Simulation summary

3C-SiC in F-43m, at 4 GPa
functional: GW (G₀W₀@PBE)
theoretical lowest direct band-gap energy E_dir: 5.650 eV
experiment: SiC (3C, F-43m) at ambient pressure: smallest direct gap = 6.0 eV (298 K)

SrNiP in P63/mmc, hexagonal
functional: r2SCAN meta-GGA
calculated density: 4.95 g cm⁻³
energy above the lowest-energy combination of other phases: -26 meV/atom
energy of cohesion: 4.23 eV atom⁻¹
DOS(EF): 0.68 per eV per atom

BaEr2CoO5 in Immm, orthorhombic
functional: DFT (PBE)
calculated density: 8.30 g cm⁻³
energy above the lowest-energy combination of other phases: 73 meV/atom
DOS(EF): 0.21 per eV per atom

CsPbAs in P63mc, hexagonal
functional: HSE06 hybrid DFT
theoretical smallest valence-to-conduction band separation at the same k-point: 0.89 eV

SrAgGe in P63/mmc
functional: DFT (PBE)
cell volume per atom: 26 A^3/atom

Mg2Zn4S3Te3 (0 1 0) in Cm, monoclinic, slab thickness = 18.5 Å
functional: HSE06@PBE
surface ionization potential: 5.8 eV

Lu2MgPt3 in P63/mmc, hexagonal, treated as non-magnetic
functional: r2SCAN meta-GGA
calculated density: 14.53 g cm⁻³
energy of cohesion: 5.69 eV atom⁻¹
DOS(EF): 0.41 per eV per atom

LiThIrSn in F-43m, cubic
functional: r2SCAN meta-GGA
calculated density: 10.49 g cm⁻³
energy of cohesion: 4.78 eV atom⁻¹
DOS(EF): 0.572 per eV per atom

MgCu4P2 in P42/mnm
functional: PBEsol, quasi-harmonic to first order
PBEsol coefficient of linear thermal expansion (CLTE) at 300 K, averaged over the three axes: 16.8 10⁻⁶/K
mean linear CTE (300–1000 K, PBEsol): 17.7 10⁻⁶/K
mode-averaged Grüneisen parameter at 300 K calculated with the PBEsol functional: 2.11
(∂P/∂T)_V at 300 K from PBEsol: 6.06 MPa/K

MoSeTe in P-3m1, trigonal, 2D form, 1L
functional: vdW-DF-cx
cleavage energy Ecl: 0.4 J/m²

GaAuPdSn in P3m1, trigonal
functional: DFT (PBEsol)
calculated density: 10.63 g cm⁻³
mean nearest-neighbour (NN) spacing: 2.650 angstrom
cell parameter a: 3.947 angstrom
c: 5.693 angstrom
average distance from the Ga site to its 6 nearest neighbors: 2.655 angstrom

CsIn3Bi in P4/nmm, tetragonal
functional: r2SCAN+rVV10
highest Drude plasma frequency along any direction: 3.82 eV
difference between the maximum and minimum plasma frequencies: 3.04 eV